Simulation summary

* SiSe (silicon monoselenide) in No. 12: r2SCAN+rVV10 unit cell volume (Z = 4) 209.7 Å³
* ErPtO₂ in No. 166: DFT (PBEsol) unit cell volume (hexagonal axes, Z = 3) 179.3 Å³
* GdYAc₂O₆ in No. 14: DFT (r2SCAN) unit cell volume 325.4 Å³, number of formula units Z 2
* chalcopyrite AgAlS2 in I-42d: vdW-DF-cx unit cell volume (Z = 4) 341.4 Å³
* SbGaS₂Se in No. 8: hybrid DFT (HSE06) unit cell volume 303.6 Å³, number of atoms in the cell 10, volume per atom 30.36 Å³
* K₁₀Au₂As₃P in No. 156: DFT (PBEsol) unit cell volume 528.3 Å³, number of formula units Z 1, volume per atom 33.02 Å³
* Sr₅Pd₃ in No. 140: DFT (r2SCAN) unit cell volume 1002 Å³, number of formula units Z 4
* CaZn2S2Se in P3m1: DFT (PBEsol) unit cell volume (Z = 1) 141.6 Å³
* YMgCu4 in F-43m: DFT (r2SCAN) unit cell volume (24 atoms) 368.4 Å³
* Ir₂Ni₄In₂C in No. 123: MACE-MPA-0 (machine-learned potential) unit cell volume 117.6 Å³, number of formula units Z 1, volume per atom 13.07 Å³
* KAuBr₃ in No. 221: DFT (r2SCAN) unit cell volume 152.6 Å³, number of atoms in the cell 5, volume per atom 30.52 Å³
* CsRbLuGaO4 in Pca21: r2SCANh unit cell volume (Z = 8) 1229 Å³
* Sr₃La₂Mn₂O₉ in No. 107: DFT (r2SCAN) unit cell volume 452.2 Å³, number of formula units Z 2, volume per atom 14.13 Å³
* BaCaZn₂Ga₂ in No. 164: PET-OMat-S (machine-learned potential) unit cell volume (6 atoms) 149.9 Å³
* CuIn₂Sn₂ in No. 42: SOGGA unit cell volume 443.3 Å³, number of atoms in the cell 20
* Ti₃SiO in No. 63: DFT (r2SCAN) unit cell volume (20 atoms) 259.1 Å³, volume per atom 12.96 Å³
* Cd₃HgZn₂Se₆ in No. 156: Stillinger-Weber (force field) unit cell volume (12 atoms) 311.6 Å³, volume per atom 25.96 Å³
* tausonite (strontium titanium oxide): rev-vdW-DF2 unit cell volume (Z = 1) 60.57 Å³
* W₂SnS₄Se₂ in No. 156: rVV10 unit cell volume (Z = 1) 190.1 Å³
* VSCl in I41md: r2SCAN+rVV10 unit cell volume 249.6 Å³, number of formula units Z 4
* Cs₂MoNaF₆ in No. 225: DFT (r2SCAN) unit cell volume (40 atoms) 689.4 Å³, volume per atom 17.24 Å³
* LaZnPN in No. 160: SOGGA unit cell volume (hexagonal axes) 226.5 Å³, number of atoms in the cell 12, volume per atom 18.88 Å³
* SrCaZn4P4 in C2/m: DFT (r2SCAN) unit cell volume 395.4 Å³, number of formula units Z 2
* Be₃(PO₄)₂·2H₂O in No. 15: r2SCAN+rVV10 unit cell volume (Z = 4) 677.2 Å³
* Sb₃GaSeS₃Te₂ in No. 8: rev-vdW-DF2 unit cell volume (20 atoms) 531.4 Å³, volume per atom 26.57 Å³
* C₆H₁₄Cr₃N₂O₁₀ in No. 2: r2SCAN+U+rVV10 unit cell volume 639.8 Å³, number of atoms in the cell 70
* willemite (zinc orthosilicate): hybrid DFT (HSE06) unit cell volume (hexagonal axes, 126 atoms) 1579 Å³
* rock-salt ZnS in Fm-3m: DFT (PBEsol) unit cell volume 126.6 Å³, number of atoms in the cell 8
* Re₂O₃ (rhenium sesquioxide) in No. 167: DFT (PBE) unit cell volume (hexagonal axes, Z = 6) 318.0 Å³
* Cs₂BaCl₄ in No. 139: PBEsol+D3 unit cell volume 580.9 Å³, number of atoms in the cell 14, volume per atom 41.49 Å³
* PbHg₂ZnTe₄ in No. 160: DFT (r2SCAN) unit cell volume (hexagonal axes, 24 atoms) 871.6 Å³, volume per atom 36.32 Å³
* Cs2TeI6 in Fm-3m: DFT (LDA) unit cell volume (Z = 4) 1495 Å³, volume per atom 41.52 Å³